First-principles data

As<sub>44</sub>Ge<sub>22</sub>Se<sub>34</sub> glass | r2SCAN+rVV10 (remark: a learned potential made the glass; this method failed its lab check; its conductivities tend to be low) | Allen-Feldman thermal conductivity (100 K): 0.149 W/(m K) | Allen-Feldman thermal conductivity (150 K): 0.159 W/(m K) | Allen-Feldman thermal conductivity (200 K): 0.163 W/(m K) | Allen-Feldman thermal conductivity (250 K): 0.166 W/(m K) | Allen-Feldman thermal conductivity (400 K): 0.168 W/(m K) | Allen-Feldman thermal conductivity (500 K): 0.169 W/(m K)
Si<sub>31</sub>C<sub>51</sub>H<sub>18</sub> glass (mass density 2.512 g cm⁻³) | r2SCAN+rVV10 (remark: a learned potential made the glass; this method failed its lab check; its conductivities tend to be low) | Allen-Feldman thermal conductivity (100 K): 0.424 W/(m K) | Allen-Feldman thermal conductivity (150 K): 0.675 W/(m K) | Allen-Feldman thermal conductivity (200 K): 0.858 W/(m K) | Allen-Feldman thermal conductivity (250 K): 0.987 W/(m K) | Allen-Feldman thermal conductivity (400 K): 1.19 W/(m K) | Allen-Feldman thermal conductivity (500 K): 1.26 W/(m K)
56.8SnO<sub>2</sub>-16.7In<sub>2</sub>O<sub>3</sub>-19.8HfO<sub>2</sub>-6.8Ga<sub>2</sub>O<sub>3</sub> glass (mol%) | r2SCAN+rVV10 (remark: a learned potential made the glass; this method failed its lab check; its conductivities tend to be low) | Allen-Feldman thermal conductivity (600 K): 0.919 W/(m K)
amorphous Zn69W19Sn12 oxide | r2SCAN+rVV10 (remark: a learned potential made the glass; this method failed its lab check; its conductivities tend to be low) | Allen-Feldman thermal conductivity (100 K): 0.412 W/(m K) | Allen-Feldman thermal conductivity (150 K): 0.525 W/(m K) | Allen-Feldman thermal conductivity (200 K): 0.599 W/(m K) | Allen-Feldman thermal conductivity (250 K): 0.649 W/(m K) | Allen-Feldman thermal conductivity (400 K): 0.728 W/(m K) | Allen-Feldman thermal conductivity (500 K): 0.753 W/(m K)
82SiO<sub>2</sub>-12.4Al<sub>2</sub>O<sub>3</sub>-5.6CaO glass (mol%) | r2SCAN+rVV10 (remark: a learned potential made the glass; this method failed its lab check; its conductivities tend to be low) | Allen-Feldman thermal conductivity (600 K): 1.11 W/(m K)
Si<sub>36</sub>As<sub>24</sub>Te<sub>40</sub> glass | r2SCAN+rVV10 (remark: a learned potential made the glass; this method failed its lab check; its conductivities tend to be low) | Allen-Feldman thermal conductivity (600 K): 0.140 W/(m K)
Ge<sub>15</sub>Se<sub>67</sub>Te<sub>18</sub> glass | r2SCAN+rVV10 (remark: a learned potential made the glass; this method failed its lab check; its conductivities tend to be low) | Allen-Feldman thermal conductivity (600 K): 0.127 W/(m K)
amorphous La61Hf39 oxide | r2SCAN+rVV10 (remark: a learned potential made the glass; this method failed its lab check; its conductivities tend to be low) | Allen-Feldman thermal conductivity (100 K): 0.416 W/(m K) | Allen-Feldman thermal conductivity (150 K): 0.549 W/(m K) | Allen-Feldman thermal conductivity (200 K): 0.639 W/(m K) | Allen-Feldman thermal conductivity (250 K): 0.700 W/(m K) | Allen-Feldman thermal conductivity (400 K): 0.789 W/(m K) | Allen-Feldman thermal conductivity (500 K): 0.814 W/(m K)
Ge<sub>30</sub>Se<sub>36</sub>Te<sub>34</sub> glass | r2SCAN+rVV10 (remark: a learned potential made the glass; this method failed its lab check; its conductivities tend to be low) | Allen-Feldman thermal conductivity (100 K): 0.120 W/(m K) | Allen-Feldman thermal conductivity (150 K): 0.126 W/(m K) | Allen-Feldman thermal conductivity (200 K): 0.129 W/(m K) | Allen-Feldman thermal conductivity (250 K): 0.130 W/(m K) | Allen-Feldman thermal conductivity (400 K): 0.131 W/(m K) | Allen-Feldman thermal conductivity (500 K): 0.132 W/(m K)
Sb<sub>40</sub>Ge<sub>25</sub>Te<sub>35</sub> glass | r2SCAN+rVV10 (remark: a learned potential made the glass; this method failed its lab check; its conductivities tend to be low) | Allen-Feldman thermal conductivity (100 K): 0.145 W/(m K) | Allen-Feldman thermal conductivity (150 K): 0.151 W/(m K) | Allen-Feldman thermal conductivity (200 K): 0.153 W/(m K) | Allen-Feldman thermal conductivity (250 K): 0.154 W/(m K) | Allen-Feldman thermal conductivity (400 K): 0.155 W/(m K) | Allen-Feldman thermal conductivity (500 K): 0.155 W/(m K)
Hf<sub>0.89</sub>Al<sub>0.11</sub>O<sub>1.803</sub>N<sub>0.095</sub> glass | r2SCAN+rVV10 (remark: a learned potential made the glass; this method failed its lab check; its conductivities tend to be low) | Allen-Feldman thermal conductivity (100 K): 0.403 W/(m K) | Allen-Feldman thermal conductivity (150 K): 0.561 W/(m K) | Allen-Feldman thermal conductivity (200 K): 0.684 W/(m K) | Allen-Feldman thermal conductivity (250 K): 0.776 W/(m K) | Allen-Feldman thermal conductivity (400 K): 0.926 W/(m K) | Allen-Feldman thermal conductivity (500 K): 0.974 W/(m K)
66.7TiO<sub>2</sub>-24GeO<sub>2</sub>-9.3Nb<sub>2</sub>O<sub>5</sub> glass (mol%) | r2SCAN+rVV10 (remark: a learned potential made the glass; this method failed its lab check; its conductivities tend to be low) | Allen-Feldman thermal conductivity (100 K): 0.462 W/(m K) | Allen-Feldman thermal conductivity (150 K): 0.651 W/(m K) | Allen-Feldman thermal conductivity (200 K): 0.787 W/(m K) | Allen-Feldman thermal conductivity (250 K): 0.886 W/(m K) | Allen-Feldman thermal conductivity (400 K): 1.05 W/(m K) | Allen-Feldman thermal conductivity (500 K): 1.11 W/(m K)
Si<sub>0.89</sub>Ca<sub>0.11</sub>O<sub>0.598</sub>N<sub>0.861</sub> glass | r2SCAN+rVV10 (remark: a learned potential made the glass; this method failed its lab check; its conductivities tend to be low) | Allen-Feldman thermal conductivity (600 K): 1.39 W/(m K)
amorphous Al55Hf24Si21 oxynitride with 28% N | r2SCAN+rVV10 (remark: a learned potential made the glass; this method failed its lab check; its conductivities tend to be low) | Allen-Feldman thermal conductivity (600 K): 1.14 W/(m K)
B<sub>43</sub>N<sub>29</sub>C<sub>28</sub> glass (mass density 3.231 g cm⁻³) | r2SCAN+rVV10 (remark: a learned potential made the glass; the glass is under strong stress; this method failed its lab check; its conductivities tend to be low) | Allen-Feldman thermal conductivity (100 K): 0.495 W/(m K) | Allen-Feldman thermal conductivity (150 K): 0.986 W/(m K) | Allen-Feldman thermal conductivity (200 K): 1.50 W/(m K) | Allen-Feldman thermal conductivity (250 K): 1.96 W/(m K) | Allen-Feldman thermal conductivity (400 K): 2.94 W/(m K) | Allen-Feldman thermal conductivity (500 K): 3.32 W/(m K)
Al<sub>0.53</sub>Mg<sub>0.47</sub>O<sub>1.137</sub>N<sub>0.086</sub> glass | r2SCAN+rVV10 (remark: a learned potential made the glass; this method failed its lab check; its conductivities tend to be low) | Allen-Feldman thermal conductivity (600 K): 1.78 W/(m K)